r2SCAN gives MgSnBr₆ in R3̄ a volume per atom of 28.8 A^3/atom.

r2SCAN gives langasite-type Ba₃Ga₃TaSi₂O₁₄ (at 300 K) an intragrain lattice thermal conductivity along a for a grain size of 100 nm of 1.7 W/m·K, an intragranular κ_lat along the b axis (grain size 100 nm) of 1.7 W/m·K and an intragrain lattice thermal conductivity along c for a grain size of 100 nm of 2.7 W/m·K.

r²SCAN with HSE06 band edges gives the Sm_Sr defect in brownmillerite-type Sr₂In₂O₅ (in the growth that favours it most) an E_f(q = +1, EF = E_VBM) of -1.55 eV and an E_f(q = 0, EF = E_VBM) of 0.73 eV.

r2SCAN predicts that Cu₃CrSe₄ in P4̄3m (at 300 K) has a median mean free path of heat carriers of 93 nm, a median group speed of heat-conducting phonon modes of 1.6 km s⁻¹ and a median relaxation time of heat-carrying phonons of 58 ps.

PBE0 predicts that ε-FeSi in P213 (at 8 GPa) has a theoretical bandgap energy of 1.95 eV. Measurements on FeSi (cubic, P213) at ambient pressure find a band gap of 0.06 eV (approximate, below 100 K; gap closes at higher temperature).

r²SCAN+U predicts that ZnCr₂SnO₆ in R3 has a rate of change of the band gap with pressure of 12.8 meV/GPa, a theoretical dE_g/d ln V of -2.61 eV, a theoretical dE_g^dir/d ln V of -2.61 eV, a logarithmic volume derivative of the magnetic moment of 0.17 and a B of 204 GPa.

r2SCAN gives Fe2Ni5Pd2 in C2/m a shortest Fe–Ni bond length of 2.41 Å and a shortest Ni–Pd bond length of 2.53 Å.

r2SCAN predicts that Cr₃S₄ in P6₃/m has a ρλ along the worst axis of 57.4 ×10⁻¹⁶ Ω m².

r2SCAN predicts that NaCm2F9 in Cc has a ΔE_hull of 0.0 meV per atom, a cohesive energy of 4.77 eV/atom, a density of 7.00 g/cm³, a net magnetic moment of 12 μB per formula unit and a ΔHf (incl. SOC) of -3.436 eV/atom.

r²SCAN+rVV10 gives K₂MnSb₂Se₆ in C2/m a ρλ along the worst axis of 367 ×10⁻¹⁶ Ω m² and a current spin polarisation P of -4 %.

r2SCAN predicts that VCrRuGe in F4̄3m has an absorption cross section per particle volume (C_abs/V) for a small sphere immersed in water, 400 to 700 nm of 6.2 μm²/μm³ and an absorption cross section per particle volume (C_abs/V) for a small sphere immersed in water, 700 to 1350 nm of 3.4 μm²/μm³.

r2SCAN predicts that Ni₆ZnIn in P4/mmm has a mean Bader effective charge QB of Ni of -0.14 e, a mean Bader effective charge QB of Zn of 0.32 e and a mean Bader effective charge QB of In of 0.54 e.

r²SCAN+rVV10 predicts that Ba3Sn2N2 in P21/m has a density of states at the Fermi level with spin-orbit coupling of 0.18 per eV per atom.

r²SCAN+rVV10 predicts that PbSnS₂ in P2₁/c has a volume per atom of 25.3 A^3/atom.

r2SCAN predicts that EuAg₂Si₂ in I4/mmm has a bare Drude plasma energy of 3.79 eV, a smallest eigenvalue of the unscreened plasma frequency tensor of 3.07 eV, a solar absorptance αs (opaque) of 47 %, a visible light transmission (VLT) through a 10 nm film of 35 % and a mean imaginary part of the interband dielectric function from 800 to 2500 nm of 31.

r²SCAN+rVV10 gives Sr2BiGaS5 in Cmc21 a volume per atom of 24.2 A^3/atom.

HSE06 gives Hf₂WNi in P4/mmm a minimum optical phonon frequency ω_min at the Γ point (imaginary modes negative) of 83.57 cm⁻¹.

isotropic Eliashberg theory in r²SCAN predicts that ErTl in Cmcm has a superconducting Tc within the isotropic approximation to Eliashberg theory of 0.3 K.

r2SCAN predicts that the Beᵢ defect in Zr₅CN₄ in R3̄m has an Eb of one added Be atom of -3.78 eV, a volume change on inserting one Be atom of 7.7 Å³ and a change in total magnetization of the cell upon insertion of one Be atom of 0.00 μB.

r²SCAN+rVV10 gives amorphous Si29Ga8Te63 (remark: a learned potential made the glass) a harmonic lattice specific heat CV at 500 K of 0.257 J/(g K) and a harmonic lattice specific heat CV at 600 K of 0.260 J/(g K).

r2SCAN gives Na2AgAl3Se6 in C2/c a bulk elastic modulus of 33 GPa.

r2SCAN gives MgTiIrAl in F4̄3m a rigidity modulus of 80.0 GPa, an elastic modulus of 206 GPa, a Poisson's coefficient ν of 0.29, a density of 8.06 g/cm³, a B of 161 GPa and a universal anisotropy index A^U of 1.6.

r²SCAN with HSE06 band edges gives Si (001) covered by BaSi, with segregated Al (remark: this method failed its lab check) an Ec − EF at the interface of 0.67 eV and an EF − Ev at the interface of 0.45 eV.

PBEsol gives the (001) surface of La₂Au in Pnma a surface energy of 0.90 J/m².